r²SCAN predicts that La₂Pd₃Ge₂ [C2/m, #12] has a 44 component of the elastic stiffness tensor in Voigt notation of 29.3 GPa, a 55 component of the elastic stiffness tensor in Voigt notation of 26.6 GPa, a 66 component of the elastic stiffness tensor in Voigt notation of 30.8 GPa, a 15 component of the elastic stiffness tensor in Voigt notation of -5.1 GPa, a 25 component of the elastic stiffness tensor in Voigt notation of -16.3 GPa and a 35 component of the elastic stiffness tensor in Voigt notation of 8.0 GPa.
PET-MAD-S 1.6 (machine-learned potential) predicts that NaLiMgSe₂ [P3m1, #156] has a formation energy per atom of -1.4 eV atom⁻¹.
r²SCAN+SOC gives VMoMnFeAl [R3m] a V orbital moment for magnetization along the c axis of -0.020 μ_B and a m_L(V) with spins along the a direction of -0.018 μ_B.
HSE gives FeGaN2 [Pna21] a computed smallest direct gap of 3.28 eV.
r²SCAN+rVV10 predicts that Ca₂AgScTe₄ [P2/m, #10] has an average volume per atom of 29 Å³ per atom.
r²SCAN+rVV10 with HSE06 band edges predicts that Pr on Cu's site in CuAlSnSe4 [I-4] (in the growth that favours it most) (remark: further charges may be stable) has a defect formation energy at mid-gap of 2.88 eV.
r²SCAN+rVV10 predicts that InSe/WSTe bilayer has an interface binding energy of 14.56 meV/Å², an interlayer distance of 3.668 Å and an interfacial dipole of 0.126 eV.
a learned potential gives melt-quenched amorphous gallium-antimony-tellurium-selenium (10 at.% Ga, 14 at.% Sb, 59.3 at.% Te and 16.7 at.% Se) a density (d) of 5.608 g/cm3, a number of atoms per unit volume of 29.921 atoms/nm³ and an average coordination of 2.804.
GGA-PBEsol predicts that Mg₂ZnHgSe₄ [Cm, #8] has an average volume per atom of 26 Å³ per atom.
r²SCAN+U gives CaMg₁₄MnO₁₆ [Pmmm, #47] a nearest-neighbour Mg–O distance of 2.01 Å, a nearest-neighbour Mn–O distance of 2.07 Å and a nearest-neighbour Ca–O distance of 2.14 Å.
r²SCAN gives Al₇BN₈ [Cm, #8] (absolute temperature 300 K) a κ_ph ∥ a of 51 W/m·K, a lattice thermal conductivity along the b axis of 48 W/m·K and a LTC along the c-axis of 47 W/m·K.
HSE06+SOC predicts that holes in GeSb₂Te₄ [R3m, #160] has a thermoelectric power at 900 K and a carrier density of 1e+18 cm⁻³ of 18 μV K⁻¹, a thermoelectric power at 900 K and a carrier density of 1e+19 cm⁻³ of 30 μV K⁻¹, a thermoelectric power at 900 K and a carrier density of 1e+20 cm⁻³ of 96 μV K⁻¹ and a thermoelectric power at 900 K and a carrier density of 1e+21 cm⁻³ of 59 μV K⁻¹.
r²SCAN predicts that GaSnAsO₆ [P-31c, #163] has a distance to the convex hull of 31 meV/atom, a crystal binding energy relative to isolated atoms of 4.58 eV atom⁻¹, a crystal density of 6.51 g/cm3 and a formation energy per atom including spin-orbit coupling of -1.688 eV atom⁻¹.
r²SCAN predicts that LiSb₃O₄I₂ [Amm2, #38] has a nearest-neighbour Li–O distance of 2.11 Å, a nearest-neighbour Sb–O distance of 2.15 Å and a nearest-neighbour Sb–I distance of 3.42 Å.
r²SCAN predicts that WAs₂ [C2/m, #12] has a 11 component of the elastic stiffness tensor in Voigt notation of 333 GPa, a 12 component of the elastic stiffness tensor in Voigt notation of 72.4 GPa, a 13 component of the elastic stiffness tensor in Voigt notation of 94.0 GPa, a 22 component of the elastic stiffness tensor in Voigt notation of 243 GPa, a 23 component of the elastic stiffness tensor in Voigt notation of 111 GPa and a 33 component of the elastic stiffness tensor in Voigt notation of 321 GPa.
r²SCAN gives Mg₅TiPt₆ [Immm, #71] a width of the photon-energy range with hyperbolic dispersion of 0.00 eV and a mean imaginary part of the interband dielectric function from 800 to 2500 nm of 42.
r²SCAN+rVV10 predicts that TlBiMgBr6 [P-31c] has a main component V_zz of the EFG tensor at Tl of -1.32 ×10²¹ V/m², a quadrupole asymmetry parameter for thallium of 0.00, a main component V_zz of the EFG tensor at Bi of 0.64 ×10²¹ V/m², a quadrupole asymmetry parameter for bismuth of 0.00, a size of the Bi NMR quadrupolar coupling C_Q of 6.58 MHz and a position of the highest-frequency peak in the bismuth NQR spectrum of 1.10 MHz.
r²SCAN+rVV10 predicts that Ag₂In₂GeSe₆ [Cc, #9] has an E(VB) − E(VB−1) of 0.07 eV.
r²SCAN predicts that a (001)-oriented ScTi₃ surface [Cmcm, #63] (4.7 Å thin film) has a DOS within ~0.2 eV of E_F of 1.469 states/eV per atom.
r²SCAN gives Zr₃MoMn₈ [P1, #1] a magnetic moment per atom of 0.4 Bohr magnetons per atom.
r²SCAN gives a (221)-oriented Mn₃Pd₅ surface [Cmmm, #65] a r2SCAN E_ad(CO) of -1.833 eV.
r²SCAN gives Pt₅GeSb [P4/mmm, #123] an ε′(633 nm) of 2.8 and an imaginary dielectric function ε_2(633 nm) of 34.
r²SCAN gives the Zn₃Ni/amorphous HfO₂ interface (remark: a learned potential made the glass; this method failed a lab check: effective work function on HfO₂) an eWF of 3.944 eV.
PET-OMat-S (machine-learned potential) gives Mg₅Hg₂Se₇ [R3m, #160] a lowest ω_opt(Γ) (< 0 if imaginary) of 17.56 cm⁻¹.
HISS predicts that the (111) surface of YbIn3 [Pm-3m] (7.9 Å film) has a computed energy band gap of 0.0 eV.
HSEsol, of the electrons alone, at long wavelengths predicts that CuAu-ordered InAlAs2 [P-4m2] has an optical anisotropy Δn of 0.002 and an index of refraction of 3.087.
r²SCAN predicts that Sc₈C₃S₄F [R-3m, #166] has an ε′(633 nm) of 6.7 and an imaginary dielectric function ε_2(633 nm) of 3.7.
r²SCAN predicts that CuCoO3 [R-3] has a Néel temperature of 258 K, a mean-field ordering temperature of 313 K and a width of the magnon spectrum of 110 meV.
AMSET without the carriers' screening of phonons (r²SCAN's bands fitted to HSE06's, with spin-orbit coupling) gives K₂SnO₃ [Pnma, #62] an electron mobility at 900 K (AMSET) of 5 cm²/(V s), a peak n-type thermoelectric power factor S²σ at 900 K from AMSET of 1.7 μW/(cm K²), an AMSET thermopower at n = 10¹⁹ cm⁻³ and T = 900 K of -329 μV K⁻¹, a peak dimensionless figure of merit for electron carriers at 900 K with an assumed phonon thermal conductivity κ_ph of 0.14, an AMSET electron mobility along the second-best axis at 900 K of 5 cm²/(V s) and a polar optical phonon scattering rate of electrons in the pure crystal at 900 K of 707.4 per ps.
r²SCAN predicts that Ca₂SiB₂O₇ [P-42₁m, #113] has a peak center of the strongest Raman line of 929 cm⁻¹, a % of total integrated Raman intensity in the dominant peak of 20, a scattering efficiency of the strongest Raman line of 9.6 ×10⁻⁹ per cm per sr, a Raman scattering efficiency integrated over the whole spectrum of 49 ×10⁻⁹ per cm per sr and a mean ε_∞ of 2.99.
r²SCAN predicts that ScCu₂ [I4/mmm, #139] has a DOS at the Fermi level of 0.36 per eV per atom.
r²SCAN predicts that Pt₄CuZn [P4/mmm, #123] has a L* of 85, an a* (CIELAB colour) of 0.00, a b* of 7 and a chroma in the CIE L*a*b* colour space of 7.